Computed values

crystal  space group  functional  remark  total magnetic moment [μB/formula unit]
YNiAg  Cmcm  r2SCAN meta-GGA  -  0.00
Zr2AlGeSi2  Amm2  r2SCAN meta-GGA  -  0.00
BaEuCN2Br2  Cm, No. 8  r2SCAN meta-GGA  -  7.0
LuFeO3  Cmcm  r2SCANh  -  0.00
V2LaO6  C2/m, No. 12  vdW-DF  another spin order may be lower  1.00
GaRhRuMn  F-43m, No. 216  r2SCAN meta-GGA  -  0.00
FeB2 (iron diboride)  Pnma, No. 62  DFT (PBEsol)  -  0.00
KFeF3  P4/mmm  DFT (PBEsol)  -  0.00
AgCoAl  R3m  DFT (PBE)  another spin order may be lower  1.17
CuSrF4  I4/mcm, No. 140  HSE06 hybrid DFT  other calculations of this phase find no net moment  1.00
NbCu3Te2Se2  Cmm2, No. 35  r2SCAN meta-GGA  -  0.00
MnGeTe2  R-3m  DFT (PBE)  -  0.00
MnCs2As2O7  Cc, No. 9  r2SCAN meta-GGA  -  0.00
WNdN3  R3c, No. 161  MS2  4f moments left out  0.00
SnCd2F6  P-31m, No. 162  r2SCAN+rVV10  -  0.00
Nb2NaKTe4  Pnnm, No. 58  r2SCAN+rVV10  -  0.00
VCoY2N4  P-1, No. 2  r2SCAN meta-GGA  -  0.00
CoFe3Mn  Imm2, No. 44  HSE06 hybrid DFT  doubtful: the result may owe much to the strain of another method's geometry; another spin order may be lower  13.72
Mg3BeO4  Pca21  r2SCAN meta-GGA  -  0.00
MnCoGe2  C2/m  DFT-LDA  -  0.46
MgSi7C7  P3m1, No. 156  HSE06 hybrid DFT  -  0.00
Mg3CuLuS5  Cmcm, No. 63  r2SCAN meta-GGA  -  0.00
CrPd9Au2  P4/mmm  r2SCAN meta-GGA  other calculations of this phase find no net moment  3.55
FeCoPtAu5  Pmm2  DFT (PBEsol)  another spin order may be lower  5.02
B2 FeCo  -  PW91  -  4.51
SnInSr  P63mc, No. 186  DFT (PBE)  -  0.00
CoNiTe4  P2/m, No. 10  r2SCAN+rVV10  -  0.00
Ni3Co2Se5  C2  r2SCAN meta-GGA  -  0.04
Pa3AcRb4O12  Im-3m, No. 229  r2SCAN meta-GGA  -  0.67
Ni2FeNb  P4/mmm, No. 123  SCAN  -  0.91
V2CoBaAgNaO8  P3m1, No. 156  DFT (PBEsol)  another spin order may be lower  3.00
GeNbO4  I41/a, No. 88  r2SCAN+rVV10  -  0.00